{"formula": "HfZr2Ni4Ge4", "sg": "Immm, orthorhombic", "xc": "r²SCAN", "energy above hull (E_hull) [meV/atom]": 19, "cohesive energy [eV/atom]": 5.44, "DOS at EF [per eV per atom]": 0.32, "Sommerfeld parameter γ from the bare DOS at EF [mJ/(mol K²)]": 8.2, "calculated density [g/cc]": 8.99, "energy of formation including the spin-orbit interaction [eV/atom]": -0.721}
{"formula": "cubic SrTaO3", "xc": "r²SCAN", "energy above hull (E_hull) [meV/atom]": 74, "cohesive energy [eV/atom]": 6.78, "DOS at EF [per eV per atom]": 0.22, "Sommerfeld parameter γ from the bare DOS at EF [mJ/(mol K²)]": 2.65, "calculated density [g/cc]": 8.02, "energy of formation including the spin-orbit interaction [eV/atom]": -3.119}